Simulation summary

LiHfAu (P4/nmm) was studied in DFT (r2SCAN), where its principal EFG component Vzz at the Li site equals -0.01 ×10²¹ V/m², its principal EFG component Vzz at the Hf site equals 10.7 ×10²¹ V/m², its electric field gradient asymmetry η at the hafnium nucleus equals 0.00, its Hf quadrupolar coupling magnitude equals 869 MHz and its highest NQR transition frequency for Hf equals 186 MHz.
Within DFT (r2SCAN), Ba6Ag5Sn (#71) is found to have a principal EFG component Vzz at the Sn site of 5.45 ×10²¹ V/m² and an electric field gradient asymmetry η at the tin nucleus of 0.93.
Within DFT (r2SCAN), AgMgPdF6 (C2/c) is found to have a principal EFG component Vzz at the Ag site of -5.15 ×10²¹ V/m², an electric field gradient asymmetry η at the silver nucleus of 0.57, a principal EFG component Vzz at the Mg site of 0.84 ×10²¹ V/m², an electric field gradient asymmetry η at the magnesium nucleus of 0.03, a Mg quadrupolar coupling magnitude of 4.06 MHz and a highest NQR transition frequency for Mg of 1.22 MHz.
K2PrI5 (Pnma) was studied in r2SCAN+rVV10, where its principal EFG component Vzz at the K site equals 0.57 ×10²¹ V/m², its electric field gradient asymmetry η at the potassium nucleus equals 0.99, its K quadrupolar coupling magnitude equals 0.834 MHz and its highest NQR transition frequency for K equals 0.480 MHz.
YPdP (#194) was studied in DFT (r2SCAN), where its principal EFG component Vzz at the P site equals -2.79 ×10²¹ V/m² and its electric field gradient asymmetry η at the phosphorus nucleus equals 0.00.
YRh5Sb2 (#71) was studied in DFT (r2SCAN), where its principal EFG component Vzz at the Y site equals 5.87 ×10²¹ V/m², its electric field gradient asymmetry η at the yttrium nucleus equals 0.39, its principal EFG component Vzz at the Sb site equals 11.8 ×10²¹ V/m², its electric field gradient asymmetry η at the antimony nucleus equals 0.76, its Sb quadrupolar coupling magnitude equals 155 MHz and its highest NQR transition frequency for Sb equals 42.5 MHz.
Within DFT (r2SCAN), Ca2CuAu (#11) is found to have a principal EFG component Vzz at the Cu site of -3.38 ×10²¹ V/m², an electric field gradient asymmetry η at the copper nucleus of 0.91, a Cu quadrupolar coupling magnitude of 18.0 MHz and a highest NQR transition frequency for Cu of 10.2 MHz.
Y3RuN (Cmcm) was studied in DFT (r2SCAN), where its principal EFG component Vzz at the Ru site equals -4.82 ×10²¹ V/m², its electric field gradient asymmetry η at the ruthenium nucleus equals 0.08, its Ru quadrupolar coupling magnitude equals 53.7 MHz, its highest NQR transition frequency for Ru equals 16.1 MHz, its principal EFG component Vzz at the N site equals -1.04 ×10²¹ V/m² and its electric field gradient asymmetry η at the nitrogen nucleus equals 0.83.
Within DFT (r2SCAN), CoNi2 (#12) is found to have a principal EFG component Vzz at the Co site of -1.48 ×10²¹ V/m², an electric field gradient asymmetry η at the cobalt nucleus of 0.89, a Co quadrupolar coupling magnitude of 15.0 MHz and a highest NQR transition frequency for Co of 2.95 MHz.
Within DFT (r2SCAN), SrCu4In2 (#140) is found to have a principal EFG component Vzz at the Sr site of 7.92 ×10²¹ V/m², an electric field gradient asymmetry η at the strontium nucleus of 0.00, a Sr quadrupolar coupling magnitude of 58.4 MHz, a highest NQR transition frequency for Sr of 9.73 MHz, a principal EFG component Vzz at the Cu site of -2.78 ×10²¹ V/m² and an electric field gradient asymmetry η at the copper nucleus of 0.36.
VW4Cr5 (#123) was studied in DFT (r2SCAN), where its principal EFG component Vzz at the V site equals -0.79 ×10²¹ V/m², its electric field gradient asymmetry η at the vanadium nucleus equals 0.00, its V quadrupolar coupling magnitude equals 0.992 MHz and its highest NQR transition frequency for V equals 0.213 MHz.
Within DFT (r2SCAN), YCoB2 (#62) is found to have a principal EFG component Vzz at the B site of -0.77 ×10²¹ V/m², an electric field gradient asymmetry η at the boron nucleus of 0.33, a B quadrupolar coupling magnitude of 0.758 MHz and a highest NQR transition frequency for B of 0.386 MHz.